First-principles data

When orthorhombic RbLiZrS₃ in No. 63 is calculated with r²SCAN shifted to the HSE06 gap, the a-axis refractive index at 589 nm is 2.85, the index of refraction for b-polarized light (589 nm) is 2.37 and the nc(589 nm) is 2.72.
When tetragonal Cs₃Te₂OF₁₀ in No. 139 is calculated with r²SCAN shifted to the HSE06 gap, the ordinary refractive index at 589 nm is 1.55 and the nc(589 nm) is 2.91.
We ran r²SCAN+rVV10 shifted to the HSE06 gap on GeAsTe in Pnna and found that its a-axis refractive index at 589 nm is 4.10, its index of refraction for b-polarized light (589 nm) is 3.84 and its nc(589 nm) is 3.73.
We ran r²SCAN+rVV10 shifted to the HSE06 gap on Pb2SeBr2 in R-3m and found that its ordinary refractive index at 589 nm is 3.09 and its nc(589 nm) is 2.98.
When C10H8N2O2 in C2/c is calculated with r²SCAN+rVV10 shifted to the HSE06 gap, the refractive index at 589 nm at 42° to the c axis is 1.76, the index of refraction for b-polarized light (589 nm) is 2.12 and the refractive index n at 24° from [100] (λ = 589 nm) is 2.19.
We ran r²SCAN shifted to the HSE06 gap on KCuPaS3 in Cmcm and found that its a-axis refractive index at 589 nm is 2.56, its index of refraction for b-polarized light (589 nm) is 2.21 and its nc(589 nm) is 2.61.
We ran r²SCAN+rVV10 shifted to the HSE06 gap on tetragonal BaSrTe₂ in No. 123 and found that its ordinary refractive index at 589 nm is 2.53 and its nc(589 nm) is 2.52.
We ran r²SCAN+U shifted to the HSE06 gap on FeInO3 in Pnma and found that its a-axis refractive index at 589 nm is 2.37, its index of refraction for b-polarized light (589 nm) is 2.32 and its nc(589 nm) is 2.35.
When orthorhombic CaLuCuSeS₂ in No. 63 is calculated with r²SCAN shifted to the HSE06 gap, the a-axis refractive index at 589 nm is 2.69, the index of refraction for b-polarized light (589 nm) is 2.62 and the nc(589 nm) is 2.68.
When rhombohedral BaFe₃(CO₃)₄ in No. 146 is calculated with r²SCAN+U shifted to the HSE06 gap, the ordinary refractive index at 589 nm is 1.85 and the nc(589 nm) is 1.65.
We ran r²SCAN shifted to the HSE06 gap on rhombohedral InNbF₆ in No. 166 and found that its ordinary refractive index at 589 nm is 1.73 and its nc(589 nm) is 1.77.
We ran r²SCAN+U shifted to the HSE06 gap on triclinic Ba₂Co(AsO₄)₂ in No. 2 and found that its refractive index at 589 nm at 41° to the c axis is 1.73, its refractive index n at 35° from [100] (λ = 589 nm) is 1.76 and its refractive index at 589 nm at 50° to the c axis is 1.78.
When rhombohedral YbPdF₆ in No. 148 is calculated with r²SCAN shifted to the HSE06 gap, the ordinary refractive index at 589 nm is 1.95 and the nc(589 nm) is 2.05.
When tetragonal Ba₈P₅H in No. 82 is calculated with r²SCAN+rVV10 shifted to the HSE06 gap, the ordinary refractive index at 589 nm is 3.56 and the nc(589 nm) is 4.00.
We ran r²SCAN+rVV10 shifted to the HSE06 gap on tetragonal CuIn₅Se₈ in No. 111 and found that its ordinary refractive index at 589 nm is 2.91 and its nc(589 nm) is 3.08.
When triclinic Cu₂Co(AsO₄)₂ in No. 2 is calculated with r²SCAN+U shifted to the HSE06 gap, the real part of the refractive index at 589 nm with the electric field 36° off the b axis is 1.85, the refractive index at 589 nm at 35° to the c axis is 1.95 and the refractive index n at 44° from [100] (λ = 589 nm) is 2.04.
We ran r²SCAN+U shifted to the HSE06 gap on tetragonal Sr₄MgV₃O₁₂ in No. 139 and found that its ordinary refractive index at 589 nm is 2.71 and its nc(589 nm) is 2.54.
When triclinic La₄Bi₂O₉ in No. 1 is calculated with r²SCAN shifted to the HSE06 gap, the refractive index at 589 nm at 47° to the c axis is 2.03, the refractive index at 589 nm at 43° to the c axis is 2.07 and the refractive index n at 47° from [100] (λ = 589 nm) is 2.12.
When C6H10ClN3 in C2/c is calculated with r²SCAN+rVV10 shifted to the HSE06 gap, the index of refraction for b-polarized light (589 nm) is 1.67, the refractive index at 589 nm at 7° to the c axis is 1.72 and the n(589 nm) nearly ⊥ bc is 1.86.
We ran r²SCAN+U shifted to the HSE06 gap on monoclinic K₂UI₂Br₄ in No. 12 and found that its index of refraction for b-polarized light (589 nm) is 1.84, its refractive index at 589 nm at 10° to the c axis is 1.85 and its refractive index n at 44° from [100] (λ = 589 nm) is 1.90.
When orthorhombic strontium thioindate in No. 63 is calculated with r²SCAN shifted to the HSE06 gap, the a-axis refractive index at 589 nm is 3.02, the index of refraction for b-polarized light (589 nm) is 2.85 and the nc(589 nm) is 3.00.
We ran r²SCAN shifted to the HSE06 gap on skutterudite Sn₃Ir₂S₃ in No. 148 and found that its ordinary refractive index at 589 nm is 4.06 and its nc(589 nm) is 4.17.
When rhombohedral Tl₂InSbCl₆ in No. 146 is calculated with r²SCAN+rVV10 shifted to the HSE06 gap, the ordinary refractive index at 589 nm is 2.36 and the nc(589 nm) is 2.37.
We ran r²SCAN shifted to the HSE06 gap on K3PuO4(OH)2·2H2O in P21/c and found that its refractive index at 589 nm at 39° to the c axis is 1.71, its index of refraction for b-polarized light (589 nm) is 1.81 and its refractive index n at 12° from [100] (λ = 589 nm) is 1.92.
We ran r²SCAN+rVV10 shifted to the HSE06 gap on triclinic C₁₁H₁₂F₆ in No. 2 and found that its refractive index n at 45° from [100] (λ = 589 nm) is 1.52, its real part of the refractive index at 589 nm with the electric field 33° off the b axis is 1.61 and its refractive index n at 49° from [100] (λ = 589 nm) is 1.68.
When orthorhombic Tl₃Mn₂Br₃Cl₄ in No. 71 is calculated with r²SCAN+U+rVV10 shifted to the HSE06 gap, the a-axis refractive index at 589 nm is 2.08, the index of refraction for b-polarized light (589 nm) is 2.06 and the nc(589 nm) is 2.10.
When Na7Ga2P5 in P21/m is calculated with r²SCAN shifted to the HSE06 gap, the refractive index n at 50° from [100] (λ = 589 nm) is 3.11, the refractive index at 589 nm at 22° to the c axis is 3.18 and the index of refraction for b-polarized light (589 nm) is 3.33.
We ran r²SCAN+rVV10 shifted to the HSE06 gap on Cu2(OH)3Cl in P21/m and found that its refractive index at 589 nm at 19° to the c axis is 1.80, its refractive index n at 22° from [100] (λ = 589 nm) is 1.86 and its index of refraction for b-polarized light (589 nm) is 1.89. When it is measured, the refractive index is 1.8 (botallackite, at 589 nm, middle principal value).
We ran r²SCAN+rVV10 shifted to the HSE06 gap on Bi2AuF12 in P-1 and found that its refractive index at 589 nm at 12° to the c axis is 1.90, its refractive index n at 12° from [100] (λ = 589 nm) is 1.99 and its principal refractive index at 589 nm approximately along b* is 2.19.
When triclinic CoV₅O₁₂ in No. 1 is calculated with r²SCAN+U shifted to the HSE06 gap, the real part of the refractive index at 589 nm with the electric field 39° off the b axis is 1.48, the refractive index at 589 nm at 44° to the c axis is 1.65 and the refractive index n at 33° from [100] (λ = 589 nm) is 1.89.
When orthorhombic NaBaEuSi₃O₉ in No. 19 is calculated with r²SCAN shifted to the HSE06 gap, the a-axis refractive index at 589 nm is 1.65, the index of refraction for b-polarized light (589 nm) is 1.63 and the nc(589 nm) is 1.65.
We ran r²SCAN+rVV10 shifted to the HSE06 gap on PuHI2 in R3m and found that its ordinary refractive index at 589 nm is 2.28 and its nc(589 nm) is 2.23.